| Compound | Space group | Theory | Result |
|---|---|---|---|
| Zr2CTl MAX phase | - | PBEsol | volume of the conventional unit cell 144.5 Å³; number of formula units Z 2 |
| tetragonal Ba3ZrNb2O9 | P4/mmm | PBEsol | volume of the conventional unit cell 208.9 Å³; number of atoms in the cell 15; volume per atom 13.93 Å³ |
| monoclinic hafnium silicate | P21/c | MACE-MPA-0 (machine-learned potential) | volume of the conventional unit cell 120.6 Å³; number of atoms in the cell 12 |
| tetragonal ordered Hf0.5Zr0.5Se2 | P-4m2 | PET-OMAD-S (machine-learned potential) | volume of the conventional unit cell (6 atoms) 139.2 Å³ |
| CeRhH | Cmc21 | r2SCAN | volume of the conventional unit cell 203.4 Å³; number of atoms in the cell 12 |
| monoclinic CuZn2InTe2Se2 | C2 | r2SCAN+rVV10 | volume of the conventional unit cell (16 atoms) 416.8 Å³ |
| tetragonal AuReO4 | I41/a | PBEsol | volume of the conventional unit cell (Z = 4) 325.6 Å³ |
| hexagonal Ag7Sb | P-6m2 | r2SCAN | volume of the conventional unit cell (8 atoms) 146.4 Å³ |
| triclinic Y7TiGeW7O32 | P1 | r2SCAN+U | volume of the conventional unit cell 596.2 Å³; number of atoms in the cell 48 |
| monoclinic Hf3TiTe2 | C2/m | r2SCAN+rVV10 | volume of the conventional unit cell 549.1 Å³; number of formula units Z 4; volume per atom 22.88 Å³ |
| Ba2TiSnO6 | Fm-3m | HSE06 | volume of the conventional unit cell 530.8 Å³; number of atoms in the cell 40 |
| orthorhombic Ti3RhC | Imma | r2SCAN | volume of the conventional unit cell (20 atoms) 280.6 Å³ |
| rhombohedral Rb2BaMo2O8 | R-3m | r2SCAN+rVV10 | volume of the conventional unit cell (hexagonal axes, 39 atoms) 689.1 Å³ |
| monoclinic ordered CdS0.75Se0.25 | Pm | Stillinger-Weber (force field) | volume of the conventional unit cell 204.2 Å³; number of atoms in the cell 8 |
| orthorhombic Ti2MoGe2Si4 | C222 | optPBE-vdW | volume of the conventional unit cell (18 atoms) 266.1 Å³ |
| monoclinic Hf24Si7PoO64 | C2 | r2SCAN | volume of the conventional unit cell (Z = 2) 2058 Å³ |
| Ba2Ca3Al5Si5 | P-6m2 | r2SCAN | volume of the conventional unit cell 364.9 Å³; number of formula units Z 1 |
| tetragonal Tl2HfI5Cl | I4mm | r2SCAN+rVV10 | volume of the conventional unit cell (18 atoms) 682.6 Å³; volume per atom 37.92 Å³ |
| orthorhombic tungsten dichloride dioxide | Pmc21 | r2SCAN+D4 | volume of the conventional unit cell 237.3 Å³; number of atoms in the cell 10 |
| orthorhombic WBO4 | Amm2 | r2SCAN+U | volume of the conventional unit cell (Z = 4) 232.3 Å³ |
| triclinic K2TlAsF6 | P1 | r2SCAN | volume of the conventional unit cell 190.5 Å³; number of atoms in the cell 10 |
| rhombohedral GaAl3BAs5 | R3m | HSE06 | volume of the conventional unit cell (hexagonal axes, Z = 3) 632.8 Å³ |
| Ta5GaB2 | I4/mcm | r2SCAN | volume of the conventional unit cell 456.3 Å³; number of formula units Z 4; volume per atom 14.26 Å³ |
| orthorhombic CsHoZnTe3 | Cmcm | r2SCAN | volume of the conventional unit cell 877.4 Å³; number of atoms in the cell 24 |